LiBeAs (P6₃mc, #186) was studied in DFT (r2SCAN), where its unit cell volume equals 80.29 Å³ and its number of atoms in the cell equals 6. RbSc₄S₆ (P2/m, #10) was studied in DFT (r2SCAN), where its unit cell volume (11 atoms) equals 263.1 Å³ and its volume per atom equals 23.92 Å³. Within DFT-PBEsol, KGaSiO₄ (P6₃, #173) is found to have a unit cell volume of 207.8 Å³ and a number of atoms in the cell of 14. Within DFT-PBEsol, HgCd₂S₂Se (P3m1, #156) is found to have a unit cell volume (6 atoms) of 156.2 Å³. SrCaHf2O6 (Imm2) was studied in DFT-PBEsol, where its unit cell volume (20 atoms) equals 262.4 Å³. Within PET-MAD-S 1.6 (machine-learned potential), SrTa₂As₂O₁₁ (Cm, #8) is found to have a unit cell volume of 468.0 Å³, a number of formula units Z of 2 and a volume per atom of 14.62 Å³. Within DFT (LDA), LaYLu₂O₆ (P3̄m1, #164) is found to have a unit cell volume of 147.6 Å³ and a number of atoms in the cell of 10. Within DFT-PBE, GeSc₂Se₃S (Imm2, #44) is found to have a unit cell volume of 324.4 Å³ and a number of formula units Z of 2. C₁₆H₁₈Se₂ (P1̄, #2) was studied in r2SCAN+rVV10, where its unit cell volume (Z = 2) equals 695.5 Å³. Within r2SCAN+rVV10, Pb₂CdI₆ (P3̄1m, #162) is found to have a unit cell volume (9 atoms) of 365.4 Å³. LiInSe₂ (P4/mmm, #123) was studied in PET-OMAD-S (machine-learned potential), where its unit cell volume equals 84.02 Å³ and its number of formula units Z equals 1. Within PET-OMAD-S (machine-learned potential), B82-Zr₂Al is found to have a unit cell volume (Z = 2) of 119.7 Å³. Within DFT (r2SCAN), MgHfO₃ (R3̄, #148) is found to have a unit cell volume (hexagonal axes, 30 atoms) of 343.9 Å³. W2Ge (P4/mmm) was studied in DFT (r2SCAN), where its unit cell volume equals 185.6 Å³ and its number of atoms in the cell equals 12. Ca2Th5Si12 (P6/mmm) was studied in r2SCAN+rVV10, where its unit cell volume (Z = 1) equals 416.5 Å³. NaMgP (P4/nmm) was studied in PET-MAD-S 1.6 (machine-learned potential), where its unit cell volume equals 127.4 Å³ and its number of atoms in the cell equals 6.